Simulation summary

We ran B3LYP on Ti4SnS10 (C2/m) and found that its calculated Eg (direct) is 1.399 eV. When the MoO₂(101) [P4₂/mnm]/CaI₂(0001) [P-3m1] interface is calculated with r²SCAN+rVV10 with HSE06 band edges (remark: this method failed a lab check: a barrier's change between two metals on one substrate), the n-SBH is 0.700 eV and the p-SBH is 3.58 eV. We ran HSEsol on Ge2SnN4 (R3m) and found that its calculated energy gap is 2.23 eV. We ran HSE06+BSE on In₂ZrF₆ (P-3m1) (biaxially strained by -3.6% in the (0001) plane, cell otherwise fixed) and found that its binding energy of the lowest Q = 0 exciton is 0.594 eV, its photon energy of the first optically allowed exciton resonance is 3.793 eV and its refractive index at λ = 589 nm from the Bethe–Salpeter equation is 2.211. When the Cl(S) defect in orthorhombic SnS (Pnma) is calculated with r²SCAN+rVV10 with HSE06 band edges (remark: further charges may be stable), the (+1/0) defect level above the top of the valence band is 1.17 eV and the donor ionization energy (+1/0) is 0.00 eV. We ran r²SCAN+rVV10 on GaTeF (Pnnm) and found that its compression modulus is 28 GPa. We ran MS2 on MgHg5S3Te3 (P3m1) and found that its atomic volume is 29.9 Å³ per atom. When Li₂MnS₃ (C2/m) is calculated with hybrid DFT (HSE06), the calculated smallest direct gap is 1.48 eV.